A neutral missing Cu atom in Ni2CuGaAl2 in P-3m1, no. 164 was studied in DFT (r2SCAN), where its change in net magnetic moment per vacancy equals 0.00 Bohr magnetons.
TlLuBeF6 in P21/m, no. 11 was studied in r2SCAN shifted to the HSE06 gap + spin-orbit coupling, where its 589 nm refractive index along an indicatrix axis inclined at 38° to a equals 1.67, its refractive index at 589 nm at 13° to the c axis equals 1.67 and its refractive index n along [010] at λ = 589 nm equals 1.68.
Within DFT (r2SCAN), TaO2 in I41/amd, no. 141 is found to have an average Bader charge of Ta of 2.58 e and an average Bader charge of O of -1.29 e.
Within HSE06 on a learned potential's paths, Lu diffusion via vacancies in C-type Lu2Si2O7 (ion charge: 3, path: the easiest) is found to have an activation energy for migration of 1.44 eV.
Within DFT (r2SCAN), Ti6IrTe2 in P-62m, no. 189 is found to have an ε2^inter(3 eV) of 19 and an ε2^inter(5 eV) of 7.6.
an α-Cr2O3 (01-12)/hexagonal GaN (11-20) stack was studied in r2SCAN+rVV10 with HSE06 band edges, where its valence band lineup (Cr2O3 measured from GaN) equals -0.51 eV and its conduction band lineup (Cr2O3 measured from GaN) equals 0.83 eV.
Sr6ScGa(BO3)6 in R-3, no. 148 was studied in DFT (r2SCAN), where its elastic stiffness C11 equals 153 GPa, its elastic stiffness C12 equals 53.8 GPa, its elastic stiffness C13 equals 62.9 GPa, its elastic stiffness C33 equals 227 GPa, its elastic stiffness C44 equals 51.8 GPa and its elastic stiffness C14 equals -0.2 GPa.
Within DFT (r2SCAN), Ba3Lu4O9 in R3, no. 146 is found to have a main Raman peak position of 216 1/cm, a strongest Raman peak area as % of total spectral area of 12, a scattering efficiency of the strongest Raman line of 29 ×10⁻⁹ per cm per sr, a Raman efficiency (total) of 240 ×10⁻⁹ per cm per sr and an orientationally averaged clamped-ion permittivity of 4.02.
F-site S in C20H4F10O6 in P21/c, no. 14 (4e site, x = 0.46, y = 0.09, z = 0.85, in the growth limit that most favours the defect) was studied in r2SCAN+rVV10 with HSE06 band edges, where its E_form at the VBM (q = +1) equals 0.74 eV, its E_form at the VBM (q = 0) equals 0.76 eV and its E_form at the VBM (q = -1) equals 3.34 eV.
Within DFT (r2SCAN), BaSrSi4 in Pnma, no. 62 is found to have a VB1–VB2 splitting of 0.02 eV.
Within DFT (PBEsol), MgH2CdO2Cl2 in P3m1, no. 156 is found to have a frequency of the lowest Γ-point optical mode (negative values denote imaginary frequencies) of 31.33 1/cm, a mean electronic dielectric constant ε∞ of 3.353, a directionally averaged long-wavelength refractive index of 1.831 and a double refraction (ne − no) of -0.058.
Within DFT (r2SCAN), InIrO4 in I41md, no. 109 is found to have a 2p orbital population per O atom (occupied states) of 4.8 and an EF-referenced center of mass of the occupied O 2p partial DOS of -3.81 eV.
Within DFT (r2SCAN), Li2TaBiO6 in R3 (remark: without LO-TO splitting) is found to have an ω_max(Γ) of 792 1/cm.
Within HSE06 + spin-orbit coupling, holes in Tl2CdSnTe4 in I-42m is found to have a Seebeck coefficient at 900 K and a carrier concentration of 1e+18 cm⁻³ of 115 uV/K, a Seebeck coefficient at 900 K and a carrier concentration of 1e+19 cm⁻³ of 332 uV/K, a Seebeck coefficient at 900 K and a carrier concentration of 1e+20 cm⁻³ of 166 uV/K and a Seebeck coefficient at 900 K and a carrier concentration of 1e+21 cm⁻³ of 73 uV/K.
Within r2SCAN+rVV10, CaSn2S5 in Pmmn is found to have a principal EFG component Vzz at the Ca site of 2.52 ×10²¹ V/m², an electric field gradient asymmetry η at the calcium nucleus of 0.81, a magnitude of e²qQ/h at the Ca site of 2.49 MHz, a highest Ca NQR frequency of 0.496 MHz, a principal EFG component Vzz at the Sn site of -14.0 ×10²¹ V/m² and an electric field gradient asymmetry η at the tin nucleus of 0.95.
Electrons in Be4Si2O7(OH)2 in Cmc21, no. 36 was studied in HSE06 + spin-orbit coupling, where its Seebeck coefficient at 600 K and a carrier concentration of 1e+18 cm⁻³ equals -499 uV/K, its Seebeck coefficient at 600 K and a carrier concentration of 1e+19 cm⁻³ equals -304 uV/K and its Seebeck coefficient at 600 K and a carrier concentration of 1e+20 cm⁻³ equals -128 uV/K.
Cu-site Mg in KCuS in Pnma, no. 62 was studied in r2SCAN+rVV10 with HSE06 band edges, where its number of unpaired electrons in the +1 charge state equals 0.00 and its number of unpaired electrons in the 0 charge state equals 1.
Cs2HgIBr3 in P21/m was studied in r2SCAN+rVV10, where its average Bader volume of Cs equals 39.4 Å^3, its average Bader volume of Hg equals 25.9 Å^3, its average Bader volume of I equals 53.3 Å^3 and its average Bader volume of Br equals 41.9 Å^3.
A Li interstitial in clinoenstatite (MgSiO3) was studied in r2SCAN, against HSE06's band edges, where its depth of the donor charge transition level from the CBM equals 1.17 eV and its depth of the defect's deepest level from the nearer band edge equals 1.17 eV.
Within DFT (r2SCAN), Mg3Pd2AuIn3 in P-62m, no. 189 is found to have a spectral width of the indefinite-permittivity range of 0.00 eV and an interband ε2 averaged over 800–2500 nm of 52.
chalcopyrite AgFeSe2 was studied in r2SCAN-L, where its mean atomic volume equals 24.3 Å^3/atom.
Within r2SCAN with HSE06 band edges, S vacancy in Ba2Cu2Cd2S5 in C2/m (site 2a at 0 0 0, in the growth that favours it most) (remark: further charges may be stable) is found to have a formation energy with the Fermi level at midgap of 2.21 eV.
Within r2SCAN + spin-orbit coupling, electrons in Cs2LiScI6 in P-3m1 is found to have a peak τ-scaled power factor σS²/τ at room temperature of 6.2 ×10¹⁰ W/(m K² s), a peak τ-scaled power factor σS²/τ at 600 K of 9.6 ×10¹⁰ W/(m K² s) and a peak τ-scaled power factor σS²/τ at 900 K of 9.8 ×10¹⁰ W/(m K² s).
Within r2SCAN+rVV10, C10H7Br3N2O in P-1, no. 2 is found to have an average Bader volume of C of 9.1 Å^3, an average Bader volume of H of 5.9 Å^3, an average Bader volume of O of 16.1 Å^3, an average Bader volume of N of 12.8 Å^3 and an average Bader volume of Br of 35.9 Å^3.